InAgZr₂ (space group P4/mmm, #123) | r2SCAN meta-GGA | unit cell volume (4 atoms) 83.28 Å³ | volume per atom 20.82 Å³
CaGeTe₂ (space group P4/mmm, #123) | PET-MAD-S 1.6 (machine-learned potential) | unit cell volume (Z = 1) 120.1 Å³
InCd₂N (space group Cmcm, #63) | PET-MAD-S 1.6 (machine-learned potential) (remark: doubtful: it relaxed to a cell whose proportions differ from the given one's by over 8%) | unit cell volume (16 atoms) 305.1 Å³
Ta₂YCaO₃N₃ (space group R3, #146) | HSE06 hybrid DFT | unit cell volume (hexagonal axes) 375.0 Å³ | number of atoms in the cell 30
AgCsO₂ (space group Pmmm, #47) | HSE06 hybrid DFT | unit cell volume (Z = 1) 79.73 Å³
tetragonal LaC2 (space group I4/mmm) | r2SCAN meta-GGA | unit cell volume 102.6 Å³ | number of atoms in the cell 6 | volume per atom 17.09 Å³
La2Mg2Te5 (space group P42/nmc) | r2SCAN meta-GGA | unit cell volume 633.4 Å³ | number of atoms in the cell 18
CaZr2Ru2 (space group I4/mmm) | HSE06 hybrid DFT | unit cell volume 218.8 Å³ | number of atoms in the cell 10 | volume per atom 21.88 Å³
B2PN (space group P-4m2) | r2SCAN meta-GGA | unit cell volume (Z = 1) 34.83 Å³
epsilon-Ag3Sn (space group Pmmn) | PET-OMat-S (machine-learned potential) | unit cell volume (Z = 2) 155.7 Å³
Hf4AuCu2Ga (space group R-3m) | HSE06 hybrid DFT | unit cell volume (hexagonal axes) 432.8 Å³ | number of formula units Z 3
ordered ZnTe₀.₅S₀.₅ (space group P-4m2, #115) | rSCAN | unit cell volume (4 atoms) 95.26 Å³
AlRbBr₅Cl (space group P1, #1) | vdW-DF3-opt1 | unit cell volume (Z = 1) 275.3 Å³
AlIrBaO₆ (space group P-31c, #163) | SevenNet-0 (machine-learned potential) | unit cell volume (18 atoms) 264.7 Å³
LaYCu2O4 (space group P-3m1) | r2SCAN meta-GGA | unit cell volume 133.8 Å³ | number of atoms in the cell 8
Al₂GaAsSb₂ (space group P3m1, #156) | PET-OMat-S (machine-learned potential) | unit cell volume (Z = 2) 335.9 Å³ | volume per atom 27.99 Å³
MoZnN₂ (space group P6₃/mmc, #194) | HSE06 hybrid DFT | unit cell volume 78.08 Å³ | number of formula units Z 2 | volume per atom 9.760 Å³
ordered Sr₀.₅Ca₀.₅Se₂ (space group P4/nbm, #125) | DFT (PBEsol) | unit cell volume 301.9 Å³ | number of atoms in the cell 12
Rh₂B (space group Pnma, #62) | r2SCAN meta-GGA | unit cell volume (12 atoms) 137.6 Å³
Rh₄AgPt₃ (space group P2/m, #10) | DFT (PBEsol) | unit cell volume 116.2 Å³ | number of atoms in the cell 8
Hg₃IBr₅ (space group Cc, #9) | r²SCAN+rVV10 | unit cell volume 1174 Å³ | number of formula units Z 4
AlN (space group R3m, #160) | GAM | unit cell volume (hexagonal axes, Z = 15) 317.2 Å³
Nb₄HfC₂N₃ (space group R3m, #160) | PET-MAD-S 1.6 (machine-learned potential) | unit cell volume (hexagonal axes, 30 atoms) 338.3 Å³
Cd4Te3Se (space group P-43m) | r²SCAN+rVV10 | unit cell volume 263.8 Å³ | number of formula units Z 1 | volume per atom 32.98 Å³